We ran r²SCAN+rVV10 shifted to the HSE06 gap on BaAl₄Te₇ in Pmn2₁, #31 and found that its theoretical absorption onset relative to the band gap is 0.43 eV, its optical absorption edge at 10 μm⁻¹ (direct transitions only) is 3.13 eV, its α_direct at λ = 589 nm is 0.00 per μm and its ideal solar conversion efficiency of a 0.5 micron thick PV cell without phonon-assisted absorption is 10.4 %.

When RbLiCdTe₂ in I4̄m2, #119 is calculated with r²SCAN+rVV10 shifted to the HSE06 gap, the theoretical absorption onset relative to the band gap is 0.11 eV, the optical absorption edge at 10 μm⁻¹ (direct transitions only) is 3.17 eV, the α_direct at λ = 589 nm is 0.00 per μm and the ideal solar conversion efficiency of a 0.5 micron thick PV cell without phonon-assisted absorption is 14.4 %.

When Tl2CdBr8 in C2/m is calculated with r²SCAN+rVV10 shifted to the HSE06 gap, the theoretical absorption onset relative to the band gap is 0.08 eV, the optical absorption edge at 10 μm⁻¹ (direct transitions only) is 3.13 eV, the α_direct at λ = 589 nm is 0.00 per μm and the ideal solar conversion efficiency of a 0.5 micron thick PV cell without phonon-assisted absorption is 14.9 %.

We ran r²SCAN+rVV10 shifted to the HSE06 gap on K₂HgGeBr₆ in R3, #146 and found that its theoretical absorption onset relative to the band gap is 0.80 eV, its optical absorption edge at 10 μm⁻¹ (direct transitions only) is 2.11 eV, its α_direct at λ = 589 nm is 0.00 per μm and its ideal solar conversion efficiency of a 0.5 micron thick PV cell without phonon-assisted absorption is 11.1 %.

When Cs2RbAg3Bi2 in R-3m is calculated with r²SCAN+rVV10 shifted to the HSE06 gap, the theoretical absorption onset relative to the band gap is 0.44 eV, the optical absorption edge at 10 μm⁻¹ (direct transitions only) is 2.13 eV, the α_direct at λ = 589 nm is 4.8 per μm and the ideal solar conversion efficiency of a 0.5 micron thick PV cell without phonon-assisted absorption is 16.9 %.

When Mn₃CrO₈ in R3̄m, #166 is calculated with r²SCAN+U+rVV10 shifted to the HSE06 gap, the theoretical absorption onset relative to the band gap is 0.23 eV, the optical absorption edge at 10 μm⁻¹ (direct transitions only) is 2.42 eV, the α_direct at λ = 589 nm is 0.00 per μm and the ideal solar conversion efficiency of a 0.5 micron thick PV cell without phonon-assisted absorption is 14.0 %.

We ran r²SCAN+U shifted to the HSE06 gap on Na₄LiCo₃O₈ in C2/m, #12 and found that its theoretical absorption onset relative to the band gap is 0.03 eV, its optical absorption edge at 10 μm⁻¹ (direct transitions only) is 2.83 eV, its α_direct at λ = 589 nm is 0.00 per μm and its ideal solar conversion efficiency of a 0.5 micron thick PV cell without phonon-assisted absorption is 14.7 %.

We ran r²SCAN+U shifted to the HSE06 gap on Ca2TiVO6 in P21/c and found that its theoretical absorption onset relative to the band gap is 0.27 eV, its optical absorption edge at 10 μm⁻¹ (direct transitions only) is 2.64 eV, its α_direct at λ = 589 nm is 0.00 per μm and its ideal solar conversion efficiency of a 0.5 micron thick PV cell without phonon-assisted absorption is 12.3 %.

We ran r²SCAN+rVV10 shifted to the HSE06 gap on SrY₂Se₄ in Cmcm, #63 and found that its theoretical absorption onset relative to the band gap is 0.68 eV, its optical absorption edge at 10 μm⁻¹ (direct transitions only) is 3.25 eV, its α_direct at λ = 589 nm is 0.00 per μm and its ideal solar conversion efficiency of a 0.5 micron thick PV cell without phonon-assisted absorption is 9.5 %.

We ran r²SCAN+rVV10 shifted to the HSE06 gap on RbAuPo2 in P4/mbm and found that its theoretical absorption onset relative to the band gap is 0.62 eV, its optical absorption edge at 10 μm⁻¹ (direct transitions only) is 1.53 eV and its ideal solar conversion efficiency of a 0.5 micron thick PV cell without phonon-assisted absorption is 15.7 %.

When ordered HfSe₁.₅S₀.₅ in P3̄m1, #164 is calculated with r²SCAN+rVV10 shifted to the HSE06 gap, the theoretical absorption onset relative to the band gap is 0.34 eV, the optical absorption edge at 10 μm⁻¹ (direct transitions only) is 2.29 eV, the α_direct at λ = 589 nm is 1.4 per μm and the ideal solar conversion efficiency of a 0.5 micron thick PV cell without phonon-assisted absorption is 21.0 %.

We ran r²SCAN shifted to the HSE06 gap on EuC₂O₂N₂ in R3c, #161 and found that its theoretical absorption onset relative to the band gap is 0.00 eV, its optical absorption edge at 10 μm⁻¹ (direct transitions only) is 2.23 eV, its α_direct at λ = 589 nm is 0.00 per μm and its ideal solar conversion efficiency of a 0.5 micron thick PV cell without phonon-assisted absorption is 19.2 %.

We ran r²SCAN+U+rVV10 shifted to the HSE06 gap on HgTiI₃ in P6̄c2, #188 and found that its theoretical absorption onset relative to the band gap is 0.15 eV, its optical absorption edge at 10 μm⁻¹ (direct transitions only) is 1.98 eV, its α_direct at λ = 589 nm is 10 per μm and its ideal solar conversion efficiency of a 0.5 micron thick PV cell without phonon-assisted absorption is 27.3 %.

When Sm₃CuSnS₇ in P6₃, #173 is calculated with r²SCAN shifted to the HSE06 gap (remark: 4f levels left out), the theoretical absorption onset relative to the band gap is 0.19 eV, the optical absorption edge at 10 μm⁻¹ (direct transitions only) is 3.22 eV, the α_direct at λ = 589 nm is 0.00 per μm and the ideal solar conversion efficiency of a 0.5 micron thick PV cell without phonon-assisted absorption is 6.2 %.

We ran r²SCAN+rVV10 shifted to the HSE06 gap on HgCd₄Cl₈ in C2/m, #12 and found that its theoretical absorption onset relative to the band gap is 1.18 eV, its optical absorption edge at 10 μm⁻¹ (direct transitions only) is 3.51 eV, its α_direct at λ = 589 nm is 0.00 per μm and its ideal solar conversion efficiency of a 0.5 micron thick PV cell without phonon-assisted absorption is 1.1 %.

When CeS₃ in Cmcm, #63 is calculated with r²SCAN+rVV10 shifted to the HSE06 gap, the theoretical absorption onset relative to the band gap is 0.19 eV, the optical absorption edge at 10 μm⁻¹ (direct transitions only) is 1.86 eV, the α_direct at λ = 589 nm is 22 per μm and the ideal solar conversion efficiency of a 0.5 micron thick PV cell without phonon-assisted absorption is 26.4 %.